First-principles data

HgLiCl₃ [C2/m] was studied in r²SCAN+D3(BJ), where its volume of the conventional unit cell (20 atoms) equals 486.4 Å³.

Within r²SCAN+rVV10, CrAlScFeTe₆ [P2₁] is found to have a conventional cell volume of 600.2 Å³ and a number of atoms in the cell of 20.

Rh₄V₃Ge [P2₁] was studied in DFT (r2SCAN), where its unit-cell volume (16 atoms) equals 218.7 Å³.

ordered InAs₀.₅P₀.₅ [P-4m2] was studied in GFN1-xTB (tight binding), where its volume of the conventional unit cell (4 atoms) equals 109.0 Å³.